DFT results

Compound & Symmetry & Functional & Result & experiment \\
\hline
Cu₃BiO₄ & P6₃/mmc & PBEsol+DMFT & electronic heat capacity coefficient γ 8.328 mJ/(mol K²) & - \\
A15 V3Si & Pm-3n & PBEsol+DMFT & electronic heat capacity coefficient γ 24.672 mJ/(mol K²) & Sommerfeld coefficient 55.6 mJ/(mol K²) (A15) \\
NbTaS3Se & P3m1 & PBEsol+DMFT & electronic heat capacity coefficient γ 9.624 mJ/(mol K²) & - \\
ScHfPdCu & F4̄3m & r²SCAN & energy above hull 92 meV/atom; cohesive energy 5.05 eV/atom; states at Fermi level 0.68 per eV per atom; unenhanced Sommerfeld coefficient 6.44 mJ/(mol K²); density 9.34 g/cm³; formation energy with spin-orbit coupling -0.453 eV/atom & - \\